Sc2ZrAu3 (space group P2/m) by DFT-r2SCAN => states at the Fermi level per eV per atom of its element (Sc 3d) 0.85, states at the Fermi level per eV per atom of its element (Zr 4d) 1.34, states at the Fermi level per eV per atom of its element (Au 5d) 0.10
Sr₂Ni₄SnAs₃ (space group P4̄m2, no. 115) by DFT-r2SCAN => states at the Fermi level per eV per atom of its element (Sr 4d) 0.35, states at the Fermi level per eV per atom of its element (Ni 3d) 0.75, states at the Fermi level per eV per atom of its element (Sn 5s) 0.082, states at the Fermi level per eV per atom of its element (Sn 5p) 0.31, states at the Fermi level per eV per atom of its element (As 4s) 0.042, states at the Fermi level per eV per atom of its element (As 4p) 0.42
Zr₂VRh (space group P4/mmm, no. 123) by DFT-r2SCAN => states at the Fermi level per eV per atom of its element (Zr 4d) 0.96, states at the Fermi level per eV per atom of its element (V 3d) 0.82, states at the Fermi level per eV per atom of its element (Rh 4d) 0.43
SrCa₂LaTe₄ (space group P2/m, no. 10) by r2SCAN+rVV10 => states at the Fermi level per eV per atom of its element (Sr 4d) 0.29, states at the Fermi level per eV per atom of its element (Ca 3d) 0.25, states at the Fermi level per eV per atom of its element (La 5d) 1.16, states at the Fermi level per eV per atom of its element (La 4f) 0.15, states at the Fermi level per eV per atom of its element (Te 5s) 0.002, states at the Fermi level per eV per atom of its element (Te 5p) 0.039
Mg₄Al₅ (space group P6₃/mmc, no. 194) by DFT-r2SCAN => states at the Fermi level per eV per atom of its element (Al 3p) 0.34
Mg₆In₂Ga (space group P6̄2m, no. 189) by DFT-r2SCAN => states at the Fermi level per eV per atom of its element (In 5s) 0.067, states at the Fermi level per eV per atom of its element (In 5p) 0.49, states at the Fermi level per eV per atom of its element (Ga 4s) 0.077, states at the Fermi level per eV per atom of its element (Ga 4p) 0.38
ScVFe4 (space group F-43m) by DFT-r2SCAN => states at the Fermi level per eV per atom of its element (Sc 3d) 0.47, states at the Fermi level per eV per atom of its element (V 3d) 0.94, states at the Fermi level per eV per atom of its element (Fe 3d) 0.54
Zr₈C₃As₂N₃ (space group P3̄m1, no. 164) by DFT-r2SCAN => states at the Fermi level per eV per atom of its element (Zr 4d) 0.33, states at the Fermi level per eV per atom of its element (C 2p) 0.058, states at the Fermi level per eV per atom of its element (As 4s) 0.009, states at the Fermi level per eV per atom of its element (As 4p) 0.15, states at the Fermi level per eV per atom of its element (N 2p) 0.064
Mg₃ZrNi₈ (space group R3m, no. 160) by DFT-r2SCAN => states at the Fermi level per eV per atom of its element (Zr 4d) 0.38, states at the Fermi level per eV per atom of its element (Ni 3d) 0.86
LaRh₂Ga₂ (space group I4/mmm, no. 139) by DFT-r2SCAN => states at the Fermi level per eV per atom of its element (La 5d) 0.71, states at the Fermi level per eV per atom of its element (La 4f) 0.072, states at the Fermi level per eV per atom of its element (Rh 4d) 0.24, states at the Fermi level per eV per atom of its element (Ga 4s) 0.047, states at the Fermi level per eV per atom of its element (Ga 4p) 0.32
GaZr4S8 (space group F-43m) by DFT-r2SCAN => states at the Fermi level per eV per atom of its element (Ga 4s) 0.17, states at the Fermi level per eV per atom of its element (Ga 4p) 0.12, states at the Fermi level per eV per atom of its element (Zr 4d) 1.23, states at the Fermi level per eV per atom of its element (S 3p) 0.11
Sc₅GeBi₂ (space group Pnma, no. 62) by DFT-r2SCAN => states at the Fermi level per eV per atom of its element (Sc 3d) 1.01, states at the Fermi level per eV per atom of its element (Ge 4s) 0.006, states at the Fermi level per eV per atom of its element (Ge 4p) 0.088, states at the Fermi level per eV per atom of its element (Bi 6s) 0.004, states at the Fermi level per eV per atom of its element (Bi 6p) 0.065
ZrCoRu₂B (space group P4/mmm, no. 123) by DFT-r2SCAN => states at the Fermi level per eV per atom of its element (Zr 4d) 0.096, states at the Fermi level per eV per atom of its element (Co 3d) 0.56, states at the Fermi level per eV per atom of its element (Ru 4d) 0.63, states at the Fermi level per eV per atom of its element (B 2p) 0.042
Mg₁₄GaSi (space group Amm2, no. 38) by DFT-r2SCAN => states at the Fermi level per eV per atom of its element (Ga 4s) 0.068, states at the Fermi level per eV per atom of its element (Ga 4p) 0.37, states at the Fermi level per eV per atom of its element (Si 3p) 0.44
Sc₆PTe₃Se₂ (space group C2/m, no. 12) by DFT-r2SCAN => states at the Fermi level per eV per atom of its element (Sc 3d) 0.94, states at the Fermi level per eV per atom of its element (P 3p) 0.016, states at the Fermi level per eV per atom of its element (Te 5s) 0.002, states at the Fermi level per eV per atom of its element (Te 5p) 0.058, states at the Fermi level per eV per atom of its element (Se 4p) 0.035
TbNi₄P₂ (space group P4₂/mnm, no. 136) by DFT-r2SCAN => states at the Fermi level per eV per atom of its element (Tb 5d) 0.52, states at the Fermi level per eV per atom of its element (Ni 3d) 0.88, states at the Fermi level per eV per atom of its element (P 3p) 0.39
Ca2CoNi3As4 (space group P-4m2) by DFT-r2SCAN => states at the Fermi level per eV per atom of its element (Ca 3d) 0.23, states at the Fermi level per eV per atom of its element (Co 3d) 0.83, states at the Fermi level per eV per atom of its element (Ni 3d) 0.43, states at the Fermi level per eV per atom of its element (As 4s) 0.039, states at the Fermi level per eV per atom of its element (As 4p) 0.31
Ba₆PtAgAu₂ (space group R3, no. 146) by DFT-r2SCAN => states at the Fermi level per eV per atom of its element (Ba 5d) 0.65, states at the Fermi level per eV per atom of its element (Pt 5d) 0.056, states at the Fermi level per eV per atom of its element (Ag 4d) 0.015, states at the Fermi level per eV per atom of its element (Au 5d) 0.020
La3Pt5Si (space group Imma) by DFT-r2SCAN => states at the Fermi level per eV per atom of its element (La 5d) 0.55, states at the Fermi level per eV per atom of its element (La 4f) 0.059, states at the Fermi level per eV per atom of its element (Pt 5d) 0.21, states at the Fermi level per eV per atom of its element (Si 3p) 0.46
YZn3Mn4O12 (space group Im-3) by r2SCAN+U => states at the Fermi level per eV per atom of its element (Y 4d) 0.002, states at the Fermi level per eV per atom of its element (Zn 3d) 0.004, states at the Fermi level per eV per atom of its element (Mn 3d) 0.29, states at the Fermi level per eV per atom of its element (O 2p) 0.061
Li₂AuBi (space group F4̄3m, no. 216) by DFT-r2SCAN => states at the Fermi level per eV per atom of its element (Au 5d) 0.031, states at the Fermi level per eV per atom of its element (Bi 6s) 0.029, states at the Fermi level per eV per atom of its element (Bi 6p) 0.19
CaCoO3 (space group C2/c) by r2SCAN+U => states at the Fermi level per eV per atom of its element (Ca 3d) 0.008, states at the Fermi level per eV per atom of its element (Co 3d) 0.15, states at the Fermi level per eV per atom of its element (O 2p) 0.14
MgScS₂ (space group R3̄m, no. 166) by DFT-r2SCAN => states at the Fermi level per eV per atom of its element (Sc 3d) 1.37, states at the Fermi level per eV per atom of its element (S 3p) 0.053
Mn3Ga2Al2 (space group C2/m) by DFT-r2SCAN => states at the Fermi level per eV per atom of its element (Mn 3d) 0.54, states at the Fermi level per eV per atom of its element (Ga 4s) 0.023, states at the Fermi level per eV per atom of its element (Ga 4p) 0.18, states at the Fermi level per eV per atom of its element (Al 3p) 0.19